At the SevenNet-0 (machine-learned potential) level, Zn3S2Se (P3m1) shows a cell volume of 128.0 Å³, a number of atoms in the cell of 6 and a volume per atom of 21.33 Å³. According to GGA-PBEsol, TaNbP2 (Pc) has a cell volume of 124.2 Å³ and a number of atoms in the cell of 8. At the AM05 level, Pd3RuSi8 (Pm-3m) shows a cell volume (Z = 1) of 183.8 Å³. According to GGA-PBEsol, MgZn3Te4 (I-42m) has a cell volume of 468.2 Å³ and a number of formula units Z of 2. At the r2SCAN+D3(BJ) level, CuSn4 (Ccce) shows a cell volume of 468.6 Å³ and a number of atoms in the cell of 20. According to r²SCAN, ZnW2O5 (P3m1) has a cell volume (Z = 8) of 716.2 Å³ and a volume per atom of 11.19 Å³. At the r²SCAN level, L12 Pd3Fe shows a cell volume of 57.66 Å³, a number of atoms in the cell of 4 and a volume per atom of 14.42 Å³. According to EAM (force field), ZrPd5 (Cmmm) has a cell volume of 195.3 Å³ and a number of atoms in the cell of 12. According to r2SCAN+U, BaNiTiO4 (Pmc21) has a cell volume (28 atoms) of 347.5 Å³. According to r²SCAN, WRu3 (P63/mmc) has a cell volume (8 atoms) of 112.4 Å³. At the PET-OMAD-S (machine-learned potential) level, orthorhombic zinc tin nitride (Pna21) shows a cell volume (Z = 4) of 214.5 Å³. According to SevenNet-0+D3(BJ) (machine-learned potential), PbZrO2I2 (P4mm) has a cell volume of 137.3 Å³ and a number of atoms in the cell of 6.